Simulation summary

| compound | space group | method | remark | result |
|---|---|---|---|---|
| Ru(0001) contact to ML arsenene | - | r2SCAN+rVV10 | the sheet didn't stay whole | unrelaxed work of adhesion 2.05 J/m^2; interlayer distance 2.28 Å; contact work function 5.15 eV; vacuum level with the sheet relative to that without it -0.559 eV |
| Mg2Au4ZnSn | R-3m | r2SCAN | - | R(450 nm) 79 %; R(550 nm) 80 %; R(633 nm) 77 %; R(650 nm) 77 % |